Simulation summary

With a learned potential, quasi-harmonic to first order, at constant pressure, without any electrons' part, on a structure that the potential relaxed and DFT didn't, we obtain for monoclinic YMoN₃ in C2/c a molar heat capacity C_p at 300 K using a machine-learning force field of 92.0 J/(mol K).
With r2SCAN+U, we obtain for sarcopside Fe3(PO4)2 in P21/c a phonon entropy at 50 K of 12 J/(mol K), a phonon entropy at 100 K of 52 J/(mol K), a phonon entropy at 200 K of 144 J/(mol K), a phonon entropy at 298 K of 224 J/(mol K), a phonon entropy at 600 K of 402 J/(mol K) and a phonon entropy at 1000 K of 554 J/(mol K).
With PBEsol+DMFT, we obtain for tetragonal Co₃Ni₅ in P4/mmm an electronic specific heat coefficient C_el/T of 169.20 mJ/(mol K²).
Calculations on orthorhombic Lu₃Cu₄Ge₄ in Immm with r2SCAN meta-GGA yield a formation energy relative to the convex hull of 0.0 meV per atom, an energy of cohesion of 4.64 eV/atom, a N(E_F) of 0.18 per eV per atom, a bare linear specific-heat coefficient γ_b of 4.7 mJ/(mol K²) and a crystallographic density D_x of 9.70 g/cm3.